DFT results

| compound | space group | system | functional | frequency below which heat is carried (50%) [cm-1] | frequency below which heat is carried (90%) [cm-1] |
|---|---|---|---|---|---|
| Ba₂MgSeO₆ | Fm3̄m, cubic | at 600 K | r²SCAN | 72 | 196 |
| α-bismuth(I) bromide | C2/m, monoclinic | at 300 K | r²SCAN+rVV10 | 29 | 101 |
| ZnO | R3m | at 300 K | r²SCAN | 72 | 161 |
| calcium zinc phosphide (Ca₃Zn₂P₄) | C2/m, monoclinic | at 300 K | r²SCAN | 66 | 166 |